compound & symmetry & functional & result \\
\hline
hexagonal Ti(0001)/trigonal SrGeTeO₆(0001) junction & - & r²SCAN+rVV10 & shortest distance across 1.88 Å; interface dipole 3.69 eV \\
La3Au7Si4 & C2/m & r2SCAN & states at the Fermi level per eV per atom of its element (La 5d) 0.63; states at the Fermi level per eV per atom of its element (La 4f) 0.077; states at the Fermi level per eV per atom of its element (Au 5d) 0.090; states at the Fermi level per eV per atom of its element (Si 3p) 0.35 \\
tetragonal Al₂ZnAuLa & I4̄m2, no. 119 & r2SCAN & wavelength (dip in reflectance) 670 nm; reflectance (dip in reflectance) 48 % \\
monoclinic Sn₂Pd₆Sc & C2/m, no. 12 & r2SCAN & states at the Fermi level per eV per atom of its element (Sc 3d) 0.43; states at the Fermi level per eV per atom of its element (Pd 4d) 0.21; states at the Fermi level per eV per atom of its element (Sn 5s) 0.056; states at the Fermi level per eV per atom of its element (Sn 5p) 0.38 \\
tetragonal GaInCu₂S₄ & I4̄2m, no. 121 & r2SCAN & vibrational free energy (50 K) 37 meV/atom; vibrational free energy (100 K) 33 meV/atom; vibrational free energy (200 K) 16 meV/atom; vibrational free energy (298 K) -12 meV/atom; vibrational free energy (600 K) -138 meV/atom; vibrational free energy (1000 K) -364 meV/atom \\
Sc2Al2GaN5 & R-3m & HSE06 & volume 10 Å³/atom \\
NiIn4C2 & P-3 & r²SCAN+rVV10 & energy of formation -0.1 eV/atom \\
orthorhombic InAuTi₂ & Pmmm, no. 47 & r2SCAN & net moment 0.0 μB/atom \\